Computed values

We ran r2SCAN on tetragonal Sc5Mg2RuIr2 (space group P4/mbm) and found that its ΔE_hull is 116 meV/atom, its energy of cohesion is 4.96 eV per atom, its electronic density of states at the Fermi level N(EF) is 0.92 per eV per atom, its γ_bare is 21.7 mJ/(mol K²), its density ρ is 6.25 g/cm³ and its formation enthalpy with spin-orbit coupling is -0.536 eV per atom. When monoclinic Cs4AuI7 (space group C2/m) is calculated with r²SCAN+rVV10, the ΔE_hull is 80 meV/atom, the energy of cohesion is 2.60 eV per atom, the electronic density of states at the Fermi level N(EF) is 0.15 per eV per atom, the γ_bare is 4.1 mJ/(mol K²), the density ρ is 4.36 g/cm³ and the formation enthalpy with spin-orbit coupling is -1.158 eV per atom. We ran r2SCAN on rhombohedral CuAg6Au12 (space group R-3) and found that its ΔE_hull is 33 meV/atom, its energy of cohesion is 3.31 eV per atom, its electronic density of states at the Fermi level N(EF) is 0.28 per eV per atom, its γ_bare is 12.3 mJ/(mol K²), its density ρ is 15.67 g/cm³ and its formation enthalpy with spin-orbit coupling is -0.033 eV per atom. When Cs2Tl3Pb (space group C2/c) is calculated with r2SCAN, the ΔE_hull is 29 meV/atom, the energy of cohesion is 1.94 eV per atom, the electronic density of states at the Fermi level N(EF) is 0.35 per eV per atom, the γ_bare is 4.98 mJ/(mol K²), the density ρ is 6.82 g/cm³ and the formation enthalpy with spin-orbit coupling is -0.247 eV per atom.